Compound	Space group	System	Method	Result
monoclinic Zn2Ge2As3P	C2, no. 5	-	DFT-HSE06	calculated band gap 1.36 eV
orthorhombic NiPtO4	Cmmm, no. 65	at 600 K	r2SCAN+U	v_median of heat carriers along the axis of smallest κ 2.0 km/s; τ_median of heat carriers along the axis of smallest κ 8.2 ps
orthorhombic Cs2Cu5Se4	Cmcm, no. 63	-	DFT-r2SCAN	average volume per atom 23.4 Å^3/atom
Mn2VGe	Fm-3m	-	DFT-r2SCAN	density of states at the Fermi energy 0.25 per eV per atom